AlMgS4V (Imma) was studied in r²SCAN, where its electron density of states mass equals 1.3 m_e, its effective density of conduction states at 300 K equals 3.9e+19 per cm³, its distance to the next conduction band of its spin equals 0.81 eV, its hole mass equals 4.3 m_e, its hole density of states mass equals 6.5 m_e and its effective density of valence states at 300 K equals 4.2e+20 per cm³.

CoKNaO3 (C2/c) was studied in HSE06, where its computed band gap equals 2.30 eV.

C14H18Cl2N2O2Ti (Cc) was studied in r2SCAN+rVV10 shifted to the HSE06 gap, where its refractive index at long wavelengths equals 1.74, its electronic permittivity equals 3.04, its refractive index at 589 nm equals 1.78, its birefringence at long wavelengths equals 0.118, its birefringence at 589 nm equals 0.129 and its Abbe number equals 25.

Within r²SCAN, MgP2Si (Pna21) is found to have a largest longitudinal e of 0.36 C/m², a largest longitudinal d of 3.8 pC/N, a largest shear d of 6.5 pC/N, a size of hydrostatic d of 0.1 pC/N, a largest longitudinal g of 40.7 mV m/N and a largest thickness coupling k2 of 1.0 %.

Within HSE06, Sr on La's site in amorphous La2Si2O7 (mean over sites) (remark: this method missed its lab check; a learned potential made the glass; only 1 of 6 sites gave a value) is found to have a vertical level above valence band (charge -1 to 0) of -0.20 eV and a vertical level below conduction band (charge -1 to 0) of 5.97 eV.

Within HSE06, AgF6Fr2Ga (Fm-3m) (-1.5% biaxial strain parallel to (111)) is found to have a lowest optical phonon at the zone centre (negative if imaginary) of 56.47 cm⁻¹.

AgCaGeLa (F-43m) was studied in r²SCAN, where its states at the Fermi level per eV per atom of its element (Ca 3d) equals 0.19, its states at the Fermi level per eV per atom of its element (La 5d) equals 0.53, its states at the Fermi level per eV per atom of its element (La 4f) equals 0.10, its states at the Fermi level per eV per atom of its element (Ag 4d) equals 0.018, its states at the Fermi level per eV per atom of its element (Ge 4s) equals 0.028 and its states at the Fermi level per eV per atom of its element (Ge 4p) equals 0.15.

Within r²SCAN, Rb6Si2O7 (P21/c) is found to have an elastic constant (C11) of 62.5 GPa, an elastic constant (C12) of 29.8 GPa, an elastic constant (C13) of 27.5 GPa, an elastic constant (C22) of 78.2 GPa, an elastic constant (C23) of 32.5 GPa and an elastic constant (C33) of 61.1 GPa.

Within HSE06, B8Ca2H2O15 (P-1) is found to have a computed least direct gap of 7.54 eV and a computed band gap with spin-orbit coupling of 7.44 eV.

Cl2Cu5O12Se4 (P21/c) was studied in r2SCAN+U, where its magnetic moment equals 0.00 μB/atom.

Within PBEsol, the (110) face of Ag3Hf2Ni (P4mm) (4.8 Å thick film) is found to have a surface energy of 1.53 J/m2.

CsCu2Br3 (Cmcm) was studied in r2SCAN+rVV10 shifted to the HSE06 gap, where its onset of direct absorption at 1 per μm equals 3.48 eV, its computed onset above band gap equals 0.39 eV, its onset of direct absorption at 10 per μm equals 5.34 eV, its direct absorption at 589 nm equals 0.00 per μm and its efficiency of an ideal solar cell 0.5 μm thick by direct absorption equals 1.8 %.

Within PBEsol, OSc3Y (Pm-3m) (0.5 GPa) is found to have a lowest optical phonon at the zone centre (negative if imaginary) of 179.8 cm⁻¹.

MoNTa (P4/nmm) was studied in PBEsol with spin–orbit coupling, where its electron phonon coupling lambda equals 0.38, its three lowest branches share of lambda equals 36 %, its superconducting temperature equals 0.28 K, its superconducting temperature anisotropic equals 4.1 K, its superconducting temperature by McMillan's formula equals 0.32 K and its superconducting temperature by Allen and Dynes formula equals 0.33 K.

CaI4Tl2 (C2/m) (-2.4% axial strain in the [010] direction) was studied in PBEsol, where its lowest optical phonon at the zone centre (negative if imaginary) equals 23.15 cm⁻¹, its mean electronic relative permittivity equals 4.957 and its long-wavelength refractive index (mean over directions) equals 2.226.

Pb5SnTe6 (P-31m) was studied in HSE06, where its shear modulus (Hill average) equals 21.55 GPa, its Young's modulus (Hill average) equals 54.97 GPa, its highest zone-centre vibration of the computed cell equals 108.5 cm⁻¹, its energy of mixing from PbTe and SnTe in the P63/mmc structure equals 1.940 meV/atom, its Poisson's ratio (Hill average) equals 0.275 and its longitudinal speed of sound in a polycrystal equals 3.017 km/s.

Within TPSSh, chalcopyrite CuGaSe2 is found to have a computed widest gap near the Fermi level of 0.982 eV and a computed gap between filled and empty levels of 0.982 eV. Measurements on it find a band gap of 1.7 eV (chalcopyrite, direct).

Mg5Sn2Ti (C222) (at the lattice parameters of Mg5TiAl2) was studied in PBEsol (remark: without LO-TO splitting), where its highest zone-center phonon equals 300 cm-1.

Au2F8Sr (I-4) was studied in r²SCAN, where its elastic constant (C16) equals -6.9 GPa.

Within r2SCAN+rVV10, a TaN (10-10) (P-6m2)/Co (111) (Fm-3m) junction is found to have a work of separation of 3.15 J/m², a shortest distance across of 1.91 Å and a contact potential of 0.245 eV.

2H-GaS (4 GPa) was studied in HSE06+D3, where its computed band gap equals 2.04 eV. As measured, GaS (P63/mmc) at ambient pressure has a band gap of 2.5 eV.

Within r2SCAN+rVV10, Mg5P2Si (P-1) is found to have a computed least direct gap of 0.80 eV.

Within r²SCAN, Cr2Ga (I4/mmm) is found to have a largest atomic moment of 2.63 μB, a magnetisation of 0.00 T, a size of the spin polarisation at Fermi level of 0.00 % and a lead of parallel spins over the best other order of -309 meV per magnetic atom.

a RbNdSe2 (0001) (R-3m)/Cs2ZrCl6 (111) (Fm-3m) junction was studied in r2SCAN+rVV10, where its work of separation equals 0.39 J/m², its shortest distance across equals 3.28 Å and its interface dipole equals -1.66 eV.

Nb4W (I4/m) (+1.5% biaxial strain parallel to (001)) was studied in PBEsol, where its lowest optical phonon at the zone centre (negative if imaginary) equals 140.3 cm⁻¹.

N3WY (Pm) was studied in HSE06, where its computed least direct gap equals 1.92 eV, its computed band gap with spin-orbit coupling equals 1.93 eV and its computed least direct gap with spin-orbit coupling equals 1.93 eV.

The (0001) face of InLaO6Te (P-31c) (a half-occupied layer of La termination above 3 O) was studied in r²SCAN, where its outer atoms move out from slab middle (La) equals -0.61 Å.

Within r2SCAN+rVV10, In3S8TiY3 (R-3m) (300 K) is found to have a median speed (heat carriers along the worst direction) of 0.91 km/s and a median lifetime (heat carriers along the worst direction) of 1.1 ps.

The (101) face of Ge3Hf4Mo (I4/mcm) (9.3 Å thick film) was studied in r²SCAN, where its work function equals 3.84 eV.

VTl2F4 (I4/mmm) (+2.4% biaxial strain in the (001) plane, other dimensions held) was studied in r²SCAN, where its lowest optical phonon at the zone centre (negative if imaginary) equals 20.33 cm⁻¹.

Within SevenNet-0 (machine-learned potential), Pb7S3Se3Te (R3m) (-1% biaxial strain parallel to (0001)) is found to have a volume of 29.2 Å³/atom.

Within r²SCAN, Mg3N4W (Pmn21) is found to have an electron mass (along a) of 2.7 m_e, an electron mass (along c) of 3.8 m_e and an electron mass (along b) of 6.1 m_e.